Calculated properties

| Compound | Symmetry | System | Theory | Remark | Result |
|---|---|---|---|---|---|
| PdPtF₆ | P2₁/c, no. 14 | - | DFT (r2SCAN) | without LO-TO splitting | maximum zone-center phonon frequency (no LO-TO splitting) 575 cm^-1 |
| RhNbO₄ | I4₁md, no. 109 | - | hybrid DFT (HSE06) | - | magnetization M 0.00 Bohr magnetons per atom |
| Y3IrRhPtZn3 | P3 | neutral Y vacancy, 27-atom cell | DFT (PBEsol) | - | mean density of states in a window of roughly ±0.4 eV centred on EF 0.471 states/eV per atom |
| LiCdGaF6 | P-31c | - | DFT (r2SCAN) | - | B0 80 GPa |